r2SCAN+rVV10 gives amorphous Si66Zr22Ba12 oxynitride with 66% N (remark: a learned potential made the glass) a harmonic heat capacity (500 K) of 0.646 J/(g K) and a harmonic heat capacity (600 K) of 0.684 J/(g K).
r2SCAN+rVV10 predicts that glassy La0.4Ta0.35Al0.25Ox (remark: a learned potential made the glass) has a harmonic heat capacity (500 K) of 0.407 J/(g K) and a harmonic heat capacity (600 K) of 0.421 J/(g K).